DFT results

According to r²SCAN+U, Tl-2212 (Tl2Ba2CaCu2O8) in I4/mmm, No. 139 has an energy above the convex hull of 28 meV per atom, a density of states at the Fermi energy of 0.07 per eV per atom, a Sommerfeld parameter γ from the bare DOS at EF of 2.4 mJ/(mol K²), a density ρ of 7.04 g/cm3 and an E_form (SOC) of -1.738 eV per atom. In the lab, Tl2Ba2CaCu2O8 (I4/mmm) shows a density of 7.46 g/cm³ (2212, theoretical density of ideal crystal).
At the r2SCAN level, Ir2SnSb in Pmc21 shows an energy above the convex hull of 21 meV per atom, an E_coh per atom of 5.28 eV per atom, a density of states at the Fermi energy of 0.23 per eV per atom, a Sommerfeld parameter γ from the bare DOS at EF of 2.16 mJ/(mol K²), a density ρ of 13.62 g/cm3 and an E_form (SOC) of -0.235 eV per atom.
According to r2SCAN, CrCo2ZnN in P4/mmm, No. 123 has an energy above the convex hull of 258 meV per atom, an E_coh per atom of 3.95 eV per atom, a density of states at the Fermi energy of 0.46 per eV per atom, a Sommerfeld parameter γ from the bare DOS at EF of 5.45 mJ/(mol K²) and a density ρ of 7.75 g/cm3.
At the r²SCAN+rVV10 level, K4Y3ThS8 in R-3m, No. 166 shows an energy above the convex hull of 25 meV per atom, an E_coh per atom of 5.11 eV per atom, a density of states at the Fermi energy of 0.30 per eV per atom, a Sommerfeld parameter γ from the bare DOS at EF of 11.2 mJ/(mol K²), a density ρ of 3.67 g/cm3 and an E_form (SOC) of -2.131 eV per atom.
According to r2SCAN, Zr3InN in P4/mbm, No. 127 has an energy above the convex hull of 67 meV per atom, an E_coh per atom of 5.84 eV per atom, a density of states at the Fermi energy of 0.47 per eV per atom, a Sommerfeld parameter γ from the bare DOS at EF of 5.55 mJ/(mol K²) and a density ρ of 7.28 g/cm3.
At the r2SCAN level, Nb4SiC2P in P-6m2 shows an energy above the convex hull of 42 meV per atom, an E_coh per atom of 6.87 eV per atom, a density of states at the Fermi energy of 0.32 per eV per atom, a Sommerfeld parameter γ from the bare DOS at EF of 6.08 mJ/(mol K²) and a density ρ of 6.84 g/cm3.
According to r2SCAN, YMgAu2 in Fm-3m, No. 225 has an energy above the convex hull of 9 meV per atom, an E_coh per atom of 3.98 eV per atom, a density of states at the Fermi energy of 0.47 per eV per atom, a Sommerfeld parameter γ from the bare DOS at EF of 4.44 mJ/(mol K²), a density ρ of 10.27 g/cm3 and an E_form (SOC) of -0.828 eV per atom.
According to r²SCAN+rVV10, Cs3CaIn2Br9 in P-3m1, No. 164 has an energy above the convex hull of 45 meV per atom, an E_coh per atom of 3.21 eV per atom, a density of states at the Fermi energy of 0.016 per eV per atom, a Sommerfeld parameter γ from the bare DOS at EF of 0.6 mJ/(mol K²) and a density ρ of 4.25 g/cm3.
At the r2SCAN level, CrAlGe in P3212 shows an energy above the convex hull of 116 meV per atom, an E_coh per atom of 3.69 eV per atom, a density of states at the Fermi energy of 0.50 per eV per atom, a Sommerfeld parameter γ from the bare DOS at EF of 3.51 mJ/(mol K²) and a density ρ of 5.71 g/cm3.
According to r2SCAN, La2Ni9Si in Cmmm has an energy above the convex hull of 2 meV per atom, an E_coh per atom of 4.90 eV per atom, a density of states at the Fermi energy of 0.69 per eV per atom, a Sommerfeld parameter γ from the bare DOS at EF of 19.4 mJ/(mol K²) and a density ρ of 8.24 g/cm3.
At the r2SCAN level, Sr2Au3 in R-3m shows an energy above the convex hull of 51 meV per atom, an E_coh per atom of 3.53 eV per atom, a density of states at the Fermi energy of 0.49 per eV per atom, a Sommerfeld parameter γ from the bare DOS at EF of 5.75 mJ/(mol K²), a density ρ of 8.99 g/cm3 and an E_form (SOC) of -0.742 eV per atom.
At the r2SCAN level, V12Ga3P in Pmmm, No. 47 shows an energy above the convex hull of 46 meV per atom, an E_coh per atom of 4.59 eV per atom, a density of states at the Fermi energy of 1.07 per eV per atom, a Sommerfeld parameter γ from the bare DOS at EF of 40.3 mJ/(mol K²) and a density ρ of 6.64 g/cm3.
At the r2SCAN level, Zr2Pt9Cu in P4/mmm, No. 123 shows an energy above the convex hull of 5 meV per atom, an E_coh per atom of 6.33 eV per atom, a density of states at the Fermi energy of 0.75 per eV per atom, a Sommerfeld parameter γ from the bare DOS at EF of 21.1 mJ/(mol K²), a density ρ of 17.69 g/cm3 and an E_form (SOC) of -0.765 eV per atom.
According to r2SCAN, Fe3NiAl4 in P2/m, No. 10 has an energy above the convex hull of 37 meV per atom, an E_coh per atom of 4.45 eV per atom, a density of states at the Fermi energy of 0.39 per eV per atom, a Sommerfeld parameter γ from the bare DOS at EF of 7.36 mJ/(mol K²) and a density ρ of 5.65 g/cm3.
According to r2SCAN, Ca2AuAl7 in P-4m2, No. 115 has an energy above the convex hull of 54 meV per atom, an E_coh per atom of 3.62 eV per atom, a density of states at the Fermi energy of 0.20 per eV per atom, a Sommerfeld parameter γ from the bare DOS at EF of 4.7 mJ/(mol K²), a density ρ of 3.77 g/cm3 and an E_form (SOC) of -0.352 eV per atom.
According to r²SCAN+rVV10, SrLaCu2Sb2 in P-3m1, No. 164 has an energy above the convex hull of 49 meV per atom, an E_coh per atom of 4.21 eV per atom, a density of states at the Fermi energy of 0.37 per eV per atom, a Sommerfeld parameter γ from the bare DOS at EF of 5.28 mJ/(mol K²), a density ρ of 6.58 g/cm3 and an E_form (SOC) of -0.873 eV per atom.
According to r2SCAN, Ba2In2Sn in C2/m, No. 12 has an energy above the convex hull of 89 meV per atom, an E_coh per atom of 3.07 eV per atom, a density of states at the Fermi energy of 0.39 per eV per atom, a Sommerfeld parameter γ from the bare DOS at EF of 4.60 mJ/(mol K²), a density ρ of 5.46 g/cm3 and an E_form (SOC) of -0.647 eV per atom.
At the r2SCAN level, Ti2CrRu in P4/mmm, No. 123 shows an energy above the convex hull of 49 meV per atom, an E_coh per atom of 5.17 eV per atom, a density of states at the Fermi energy of 0.81 per eV per atom, a Sommerfeld parameter γ from the bare DOS at EF of 7.68 mJ/(mol K²) and a density ρ of 7.13 g/cm3.
At the r2SCAN level, LaZr5 in P-6m2, No. 187 shows an energy above the convex hull of 96 meV per atom, an E_coh per atom of 5.30 eV per atom, a density of states at the Fermi energy of 0.93 per eV per atom, a Sommerfeld parameter γ from the bare DOS at EF of 13.14 mJ/(mol K²) and a density ρ of 6.56 g/cm3.
According to r2SCAN, ScPdIn2 in Cmcm, No. 63 has an energy above the convex hull of 38 meV per atom, an E_coh per atom of 3.87 eV per atom, a density of states at the Fermi energy of 0.41 per eV per atom, a Sommerfeld parameter γ from the bare DOS at EF of 3.84 mJ/(mol K²) and a density ρ of 7.70 g/cm3.
According to r2SCAN, La3NiSn2 in Pnma, No. 62 has an energy above the convex hull of 24 meV per atom, an E_coh per atom of 4.59 eV per atom, a density of states at the Fermi energy of 0.37 per eV per atom, a Sommerfeld parameter γ from the bare DOS at EF of 5.22 mJ/(mol K²), a density ρ of 6.59 g/cm3 and an E_form (SOC) of -0.762 eV per atom.
At the r2SCAN level, BaZn3 in P63/mmc shows an energy above the convex hull of 59 meV per atom, an E_coh per atom of 1.80 eV per atom, a density of states at the Fermi energy of 0.46 per eV per atom, a Sommerfeld parameter γ from the bare DOS at EF of 4.36 mJ/(mol K²) and a density ρ of 5.39 g/cm3.
At the r2SCAN level, Cr2CAs in R-3m shows an energy above the convex hull of 112 meV per atom, an E_coh per atom of 4.46 eV per atom, a density of states at the Fermi energy of 0.29 per eV per atom, a Sommerfeld parameter γ from the bare DOS at EF of 2.76 mJ/(mol K²) and a density ρ of 6.57 g/cm3.
According to r2SCAN, Ti2AlSn3 in Amm2 has an energy above the convex hull of 79 meV per atom, an E_coh per atom of 4.02 eV per atom, a density of states at the Fermi energy of 0.38 per eV per atom, a Sommerfeld parameter γ from the bare DOS at EF of 5.40 mJ/(mol K²), a density ρ of 6.73 g/cm3 and an E_form (SOC) of -0.228 eV per atom.